1. SrCaSc<sub>2</sub>O<sub>5</sub> (P2<sub>1</sub>/m, #11): r2SCAN formation energy from the elements -3.51 eV per atom
2. Ca<sub>5</sub>Cu<sub>3</sub> (P4/mmm, #123): r2SCAN formation energy from the elements 0.00 eV per atom
3. Rb2BaMnI6 (rubidium barium manganese iodide) (No. 148): r2SCAN+U+rVV10 formation energy from the elements -1.51 eV per atom
4. Ni<sub>5</sub>Ga<sub>4</sub>Al (P4/mmm, #123): r2SCAN+rVV10 formation energy from the elements -0.44 eV per atom
5. BaCaMgSbP (Cmc2<sub>1</sub>, #36): r2SCAN+rVV10 formation energy from the elements -1.20 eV per atom
6. Sc<sub>2</sub>HfCu<sub>2</sub> (P-3m1, #164): TM formation energy from the elements 0.05 eV per atom
7. Lu2HfSnS6 (Pm): r2SCAN+rVV10 formation energy from the elements -1.73 eV per atom
8. Y<sub>3</sub>RuSn<sub>2</sub> (Pnma, #62): r2SCAN formation energy from the elements -0.71 eV per atom
9. LiGaS<sub>2</sub> (I-42d, #122): vdW-DF3-opt2 formation energy from the elements -1.14 eV per atom
10. brownmillerite-type Ca<sub>2</sub>Fe<sub>2</sub>O<sub>5</sub>: revTPSS formation energy from the elements -2.10 eV per atom; vs measured: formation enthalpy -511.3 kcal/mol (298 K)
11. CoNi<sub>2</sub> (Cmcm, #63): r2SCAN formation energy from the elements 0.00 eV per atom
12. CoNi5Rh4 (C2/m): r2SCAN formation energy from the elements 0.01 eV per atom